First-principles data

## Fe2Ni5Pt in Pmmm, orthorhombic
PET-OMat-S (machine-learned potential) results
unit cell volume (Z = 1): 93.88 Å³
volume per atom: 11.73 Å³